* NbPt$_{7}$B (P4/mcc): r2SCAN+rVV10 calculated density 18.26 g/cm³, ΔE vs. competing phases 188 meV per atom, cohesive energy (E$_{coh}$) 6.48 eV per atom, density of states at the Fermi energy 0.64 per eV per atom
* amorphous ZnO–Al$_{2}$O$_{3}$ (88.9 mol% ZnO, 11.1 mol% Al$_{2}$O$_{3}$): r2SCAN+rVV10 (remark: a learned potential made the glass) mass density (ρ) 4.96 g/cm³
* AlNbC$_{2}$ (P4/mmm): r2SCAN meta-GGA calculated density 5.682 g/cm³, ⟨d$_{NN}$⟩ 2.190 angstrom, unit-cell parameter a 3.096 angstrom, c lattice constant 4.386 angstrom, ⟨d⟩ from the Al site to its 6 NNs 2.191 angstrom
* HfW2O8 (Pma2): r2SCAN meta-GGA calculated density 7.66 g/cm³, ΔE vs. competing phases 115 meV per atom, cohesive energy (E$_{coh}$) 6.70 eV per atom
* amorphous As29Te71: r2SCAN+rVV10 (remark: a learned potential made the glass) mass density (ρ) 5.49 g/cm³
* CaMoON$_{2}$ (P1): r2SCAN meta-GGA calculated density 4.86 g/cm³
* RuOsSi4 (Cmce): r2SCAN meta-GGA calculated density 7.96 g/cm³, ΔE vs. competing phases 1 meV per atom
* Sc$_{2}$O$_{2}$Se (P-3m1): r2SCAN meta-GGA calculated density 4.627 g/cm³, ⟨d$_{NN}$⟩ 2.270 angstrom, unit-cell parameter a 3.589 angstrom, c lattice constant 6.463 angstrom, ⟨d⟩ from the Se site to its 6 NNs 2.817 angstrom
* amorphous ZrO$_{2}$–TiO$_{2}$ (79 mol% ZrO$_{2}$, 21 mol% TiO$_{2}$): r2SCAN+rVV10 (remark: a learned potential made the glass) mass density (ρ) 5.27 g/cm³
* EuF2 (Fm-3m): r2SCAN meta-GGA calculated density 6.44 g/cm³, ΔE vs. competing phases -78 meV per atom, cohesive energy (E$_{coh}$) 5.40 eV per atom; vs measured: density = 6.495 g/cm³ (cubic)
* SrPd$_{2}$Al$_{9}$ (I4$_{1}$/amd): r2SCAN meta-GGA calculated density 4.33 g/cm³, ΔE vs. competing phases 22 meV per atom, cohesive energy (E$_{coh}$) 3.96 eV per atom, density of states at the Fermi energy 0.39 per eV per atom
* In$_{3}$Bi$_{3}$Se$_{7}$S (R3m): r2SCAN meta-GGA calculated density 6.129 g/cm³, ⟨d$_{NN}$⟩ 2.729 angstrom, unit-cell parameter a 8.455 angstrom, c lattice constant 20.43 angstrom, Se–neighbour distance averaged over the 4 closest atoms 2.867 angstrom, S–neighbour distance averaged over the 4 closest atoms 2.796 angstrom
* amorphous SiO$_{2}$–B$_{2}$O$_{3}$–P$_{2}$O$_{5}$ (68.4 mol% SiO$_{2}$, 19.1 mol% B$_{2}$O$_{3}$, 12.5 mol% P$_{2}$O$_{5}$): r2SCAN+rVV10 (remark: a learned potential made the glass) mass density (ρ) 2.250 g/cm³, Young's modulus E 55.759 GPa, average cation CN 3.771, mean bond distance 1.546 angstrom, per-atom formation energy -2.698 eV per atom
* Co4Sn5 (P-3m1): r2SCAN meta-GGA calculated density 6.07 g/cm³, ΔE vs. competing phases 71 meV per atom, cohesive energy (E$_{coh}$) 3.84 eV per atom, density of states at the Fermi energy 0.41 per eV per atom
* ScNi2Al (Fm-3m): r2SCAN+rVV10 calculated density 5.85 g/cm³, ΔE vs. competing phases -5 meV per atom, cohesive energy (E$_{coh}$) 5.06 eV per atom, density of states at the Fermi energy 0.54 per eV per atom
* ErY$_{3}$Cu$_{4}$Ge$_{4}$ (P3m1), nonmagnetic calculation: r2SCAN+rVV10 calculated density 7.29 g/cm³, density of states at the Fermi energy 0.183 per eV per atom